First-principles data

Calculations on cubic MnHf (Pm-3m, cubic) with r²SCAN yield a density of 10.86 g/cm³, an energy above competing phases of 142 meV/atom, a cohesive energy of 4.80 eV/atom and a states at Fermi level of 1.65 per eV per atom. Calculations on amorphous Se-S-Ge (11 at.% S and 9 at.% Ge, balance Se) with r²SCAN+rVV10 (remark: a learned potential made the glass) yield a density of 3.979 g/cm³, a Young's modulus of 11.590 GPa, a mean coordination of 2.187, a mean bond length of 2.336 Å and a formation energy of 0.009 eV/atom. Calculations on rhombohedral Sb8S3 (R-3m, rhombohedral) with r²SCAN+rVV10 yield a density of 5.80 g/cm³, an energy above competing phases of 59 meV/atom, a cohesive energy of 2.96 eV/atom and a states at Fermi level of 0.05 per eV per atom. Calculations on Sc2ThO4 (Cmcm) with r²SCAN yield a density of 7.25 g/cm³, a cohesive energy of 7.04 eV/atom and a states at Fermi level of 0.464 per eV per atom. Calculations on corundum Ir2O3 with r²SCAN yield a density of 13.06 g/cm³, an energy above competing phases of 375 meV/atom and a cohesive energy of 5.03 eV/atom. Calculations on amorphous silicon boron phosphorus oxide (Si0.44B0.37P0.19O1.91) with r²SCAN+rVV10 (remark: a learned potential made the glass) yield a density of 2.127 g/cm³, a Young's modulus of 46.674 GPa, a mean coordination of the cations of 3.676, a mean bond length of 1.530 Å and a formation energy of -2.660 eV/atom. With r²SCAN, we obtain for K2PbOTe (P-1) a density of 4.11 g/cm³, an energy above competing phases of 60 meV/atom and a cohesive energy of 3.09 eV/atom. Calculations on amorphous Ni-Ta-Si (29 at.% Ta and 10 at.% Si, balance Ni) with r²SCAN (remark: a learned potential made the glass) yield a density of 11.8 g/cm³. Calculations on orthorhombic Pd4Pt3CuFe (Fmm2, orthorhombic) with r²SCAN yield a density of 14.38 g/cm³, a mean distance to the nearest neighbour of 2.675 Å, a lattice constant a of 3.881 Å, a lattice constant b of 11.47 Å, a lattice constant c of 11.72 Å and a mean distance from Pt to its 12 nearest neighbours of 2.737 Å. Calculations on Ti6MnFe14Si7 (R-3) with r²SCAN yield a density of 7.02 g/cm³, an energy above competing phases of 25 meV/atom, a cohesive energy of 5.08 eV/atom and a states at Fermi level of 0.37 per eV per atom. With r²SCAN, we obtain for monoclinic AlGa2AsTe3 (Cm, monoclinic) a density of 5.11 g/cm³, an energy above competing phases of 30 meV/atom and a cohesive energy of 3.15 eV/atom. Calculations on amorphous tin zinc germanium oxide (Sn0.57Zn0.26Ge0.17O1.74) with r²SCAN+rVV10 (remark: a learned potential made the glass) yield a density of 6.100 g/cm³, a Young's modulus of 122.018 GPa, a mean coordination of the cations of 5.361, a mean bond length of 2.020 Å and a formation energy of -1.710 eV/atom. With r²SCAN, we obtain for rhombohedral NpNaS2 (R-3m, rhombohedral) a density of 5.57 g/cm³. With r²SCAN, we obtain for tetragonal Pd5Co2Mg4Sb4 (P-42m, tetragonal) a density of 7.83 g/cm³, an energy above competing phases of 140 meV/atom, a cohesive energy of 3.56 eV/atom and a states at Fermi level of 0.26 per eV per atom. With a learned potential, we obtain for amorphous Se-Ge-Si (31 at.% Ge and 8 at.% Si, balance Se) a density of 4.115 g/cm³, a number density of 33.976 atoms/nm³ and a mean coordination of 2.768. With r²SCAN+rVV10, we obtain for amorphous Hf94Zr6 oxynitride with 45% N (remark: a learned potential made the glass) a density of 9.716 g/cm³, a Young's modulus of 163.168 GPa, a mean coordination of the cations of 5.930, a mean bond length of 2.132 Å and a formation energy of -2.775 eV/atom. Calculations on In3AsS6 (P-1) with r²SCAN+rVV10 yield a density of 4.47 g/cm³, an energy above competing phases of 36 meV/atom and a cohesive energy of 3.53 eV/atom. Calculations on AgInGa4Te2S2Se4 (P2) with HSE yield a density of 5.029 g/cm³, a mean distance to the nearest neighbour of 2.449 Å, a lattice constant a of 5.641 Å, a lattice constant b of 5.444 Å, a lattice constant c of 12.22 Å and a β of the conventional cell of 91.03 °. Calculations on amorphous GeSe with r²SCAN+rVV10 (remark: a learned potential made the glass) yield a density of 4.78 g/cm³. Calculations on Ba4La2Cu4Ta2O17 (P4/mmm) with r²SCAN yield a density of 7.48 g/cm³, an energy above competing phases of 8 meV/atom, a cohesive energy of 5.88 eV/atom and a states at Fermi level of 0.07 per eV per atom. With r²SCAN, we obtain for monoclinic Sn3GaAl2Ag2Ba2 (C2, monoclinic) a density of 6.183 g/cm³, a mean distance to the nearest neighbour of 2.880 Å, a lattice constant a of 6.705 Å, a lattice constant b of 11.58 Å, a lattice constant c of 6.713 Å and a β of the conventional cell of 90.95 °. With r²SCAN+rVV10, we obtain for ZrNbFe4 (F-43m) a density of 7.98 g/cm³, an energy above competing phases of 27 meV/atom, a cohesive energy of 5.50 eV/atom and a states at Fermi level of 0.84 per eV per atom. With r²SCAN, we obtain for cubic Cu4Sb6N12O (I-43m, cubic) a density of 5.489 g/cm³, a mean distance to the nearest neighbour of 2.006 Å, a lattice constant a of 8.910 Å and a mean distance from the Sb site to its 4 nearest neighbours of 1.997 Å. Calculations on Nd2Ni12P7 (P-6) with r²SCAN yield a density of 7.61 g/cm³, an energy above competing phases of 24 meV/atom and a states at Fermi level of 0.45 per eV per atom.